First-principles data

| Formula | Functional | RPA underestimation of the cohesive energy [eV atom⁻¹] |
|---|---|---|
| cotunnite-type barium bromide | derived from diffusion Monte Carlo on cohesion (with LDA's fixed nodes) and from the RPA on formation and cohesion (on r2SCAN's orbitals) | 0.29 |